Calculated properties

We ran r²SCAN on CaCu(SeO3)2 in C2/c and found that its density-of-states mass of conduction electrons is 21 m₀, its effective conduction band density of states (300 K) is 2.4e+21 cm⁻³, its energy separation to the next conduction band of the same spin is 0.00 eV, its hole effective mass is 44 m₀, its hole DOS effective mass is 15 m₀ and its effective density of states at the valence band edge at 300 K is 1.5e+21 cm⁻³.

We ran r²SCAN+rVV10 on Ac1 Br2 O1 Tl1 in P4/nmm, no. 129 and found that its density-of-states mass of conduction electrons is 0.39 m₀, its effective conduction band density of states (300 K) is 6.2e+18 cm⁻³, its ΔE to next CB is 0.31 eV, its hole effective mass is 0.70 m₀, its hole DOS effective mass is 2.7 m₀ and its effective density of states at the valence band edge at 300 K is 1.1e+20 cm⁻³.

When Ag1 Hg1 O8 S2 in C2/m, no. 12 is calculated with r²SCAN, the density-of-states mass of conduction electrons is 12 m₀, the effective conduction band density of states (300 K) is 1.1e+21 cm⁻³, the energy separation to the next conduction band of the same spin is 1.85 eV, the hole effective mass is 2.4 m₀, the hole DOS effective mass is 2.7 m₀ and the effective density of states at the valence band edge at 300 K is 1.1e+20 cm⁻³.

When 6H-Ba3CeRu2O9 is calculated with r²SCAN, the density-of-states mass of conduction electrons is 8.0 m₀, the effective conduction band density of states (300 K) is 5.7e+20 cm⁻³, the energy separation to the next conduction band of the same spin is 0.00 eV, the hole effective mass is 6.3 m₀, the hole DOS effective mass is 8.1 m₀ and the effective density of states at the valence band edge at 300 K is 5.8e+20 cm⁻³.

We ran r²SCAN on F14 H2 Mg1 Sb2 in Pnma, no. 62 and found that its density-of-states mass of conduction electrons is 1.0 m₀, its effective conduction band density of states (300 K) is 2.5e+19 cm⁻³, its ΔE to next CB is 0.18 eV, its hole DOS effective mass is 38 m₀, its effective density of states at the valence band edge at 300 K is 5.9e+21 cm⁻³ and its energy separation between the two highest valence bands is 0.00 eV.

When the lanthanum beryllium scandium sulfide La3BeScS7 in P63, no. 173 is calculated with r²SCAN, the density-of-states mass of conduction electrons is 4.5 m₀, the effective conduction band density of states (300 K) is 2.4e+20 cm⁻³, the ΔE to next CB is 0.99 eV, the hole effective mass is 1.1 m₀, the hole DOS effective mass is 1.9 m₀ and the effective density of states at the valence band edge at 300 K is 6.4e+19 cm⁻³.

We ran r²SCAN on Cl1 F5 Rb2 Re1 in I4mm, no. 107 and found that its density-of-states mass of conduction electrons is 33 m₀, its effective conduction band density of states (300 K) is 4.8e+21 cm⁻³, its energy separation to the next conduction band of the same spin is 0.00 eV, its hole effective mass is 32 m₀, its hole DOS effective mass is 15 m₀ and its effective density of states at the valence band edge at 300 K is 1.5e+21 cm⁻³.

We ran r²SCAN+U on Ag1 As1 O5 V1 in P21/c, no. 14 and found that its density-of-states mass of conduction electrons is 9.8 m₀, its effective conduction band density of states (300 K) is 7.7e+20 cm⁻³, its energy separation to the next conduction band of the same spin is 0.00 eV, its hole effective mass is 6.4 m₀, its hole DOS effective mass is 6.8 m₀ and its effective density of states at the valence band edge at 300 K is 4.4e+20 cm⁻³.